At the r2SCAN level, monoclinic Y3ZnSn3 (C2/m) shows a volume of the conventional unit cell (Z = 4) of 711.8 Å³. At the PBEsol level, orthorhombic Al4In4Sb7As (Fmm2) shows a volume of the unit cell of 1981 Å³, a number of formula units Z of 4 and a volume per atom of 30.95 Å³. According to r2SCAN, tetragonal LuCr2Ga4 (I4/mmm) has a unit cell volume of 228.6 Å³ and a number of atoms in the cell of 14. At the r2SCAN level, tetragonal NiInC (I4/mmm) shows a unit cell volume (Z = 8) of 388.8 Å³ and a volume per atom of 16.20 Å³. At the r2SCAN level, hexagonal ZrRuNb2N4 (P-6m2) shows a conventional cell volume (Z = 1) of 86.74 Å³ and a volume per atom of 10.84 Å³. At the r2SCAN level, Cs2Ni3BC13Te4 (P-6) shows a unit cell volume (23 atoms) of 439.1 Å³. According to r²SCAN+U, tetragonal K3Ni2F7 (I4/mmm) has a volume of the conventional unit cell (24 atoms) of 338.9 Å³. At the r²SCAN+U+rVV10 level, trigonal ordered Rb1.5Li0.5MnCl4 (P-3m1) shows a unit cell volume of 395.1 Å³ and a number of atoms in the cell of 14. According to rVV10, tetragonal ordered Mg2Si0.5Sn0.5 (P4/mmm) has a conventional cell volume (6 atoms) of 144.1 Å³. According to r²SCAN+SOC, rhombohedral UCdO4 (R-3m) has a volume of the unit cell (hexagonal axes, 18 atoms) of 225.9 Å³. At the r2SCAN level, tetragonal BaPdPtAs2 (I4/mmm) shows a unit cell volume of 422.8 Å³ and a number of atoms in the cell of 20. At the optB88-vdW level, fluorite-type cobalt disilicide shows a volume of the unit cell (Z = 4) of 155.0 Å³. At the PBE+D3(BJ) level, hexagonal AlBAs2 (P-6m2) shows a cell volume of 89.51 Å³ and a number of atoms in the cell of 4. According to PBEsol, WMoO6 (P4cc) has a unit-cell volume (16 atoms) of 215.5 Å³. According to PET-OMAD-S (machine-learned potential), β-cristobalite silica (I-42d) has a cell volume of 183.3 Å³, a number of atoms in the cell of 12 and a volume per atom of 15.27 Å³. At the SevenNet-0 (machine-learned potential) level, orthorhombic RbNb2O5 (Cmmm) shows a unit cell volume of 214.2 Å³ and a number of atoms in the cell of 16.